Simulation summary

We ran DFT (r2SCAN) on B18 Cl32 Co3 N18 Ni4 V9 in P3m1, trigonal and found that its ΔHf is -1.39 eV per atom.
When YPt7Sb2P2 in I4/mmm is calculated with DFT (r2SCAN), the ΔHf is -0.74 eV per atom.
When Ga2 La1 Mg1 Ni1 in Imm2, orthorhombic is calculated with DFT (r2SCAN), the ΔHf is -0.50 eV per atom.
We ran DFT (r2SCAN) on GaSc4N5 in R-3m and found that its ΔHf is -1.80 eV per atom.
When YMg11Al in C2/m is calculated with DFT (r2SCAN), the ΔHf is -0.04 eV per atom.
We ran DFT (r2SCAN) on K2 Pt1 Se1 Te1 in C2/m, monoclinic and found that its ΔHf is -1.00 eV per atom.
When Cd4 S5 Zn1 in I-4, tetragonal is calculated with r2SCAN+rVV10, the ΔHf is -0.82 eV per atom.
We ran DFT (r2SCAN) on Rh1 Ru2 in Cmcm, orthorhombic and found that its ΔHf is 0.00 eV per atom.